compound, space group, functional, remark, total spin moment [μB per formula unit]
potassium chromate, Fd-3m, r2SCAN+U, -, 0.00
MnRhZn6, Fm-3m, MS-B86bl, other calculations of this phase find no net moment, 2.96
Gd3CuSi2, Pnma, PBE+U, another spin order may be lower, 23.02
K2SeS4, P21212, rev-vdW-DF2, -, 0.00
HfPt5Zn2, I4/mmm, r2SCAN meta-GGA, -, 0.00
Sb4MnSe8, R-3m, PBEsol+SOC, another spin order may be lower, 3.79
rutile MnF2, P42/mnm, r2SCAN+U, in its own antiferromagnetic order, 0.00
Ta7WSi16, P3121, GGA-PBEsol, -, 0.00
Fe3Ni4Pt, Pmma, r2SCAN meta-GGA, -, 12.02
BaAu2GeSe4, I222, r2SCAN+rVV10, -, 0.00
Fe2RuNiB2, Fmm2, revPBE, another spin order may be lower, 4.83
Ni3Zr8IrN8Se8, R-3m, r2SCAN meta-GGA, the magnetic order is undecided, 5.37
Am2(CN2)3, C2/m, r2SCAN meta-GGA, -, 12.00
Nb6PdPt, Pm-3, r2SCAN meta-GGA, -, 0.00
Ti6Rh7Al16, Fm-3m, GGA-PBEsol, -, 0.00
Ba3RuFe2O9, P-3m1, GGA-PBEsol, -, 9.80
Pb8HfZr4Ti3O24, I4mm, r2SCANh, -, 0.00
Ba3SrMo4O16, P-4, r2SCAN+U, -, 0.00
La2TeI2, R-3m, vdW-DF3-opt2, -, 0.00
InSbS3, Cmc21, rev-vdW-DF2, -, 0.00
MnPd4Al5, P4/mmm, r2SCAN meta-GGA, -, 0.00
HfSe2S, P21/m, r2SCAN+rVV10, -, 0.00
LiCdAl3Si3O12, P-3, r2SCAN meta-GGA, -, 0.00
Sr2MgAlN3, P21/c, r2SCAN meta-GGA, -, 0.00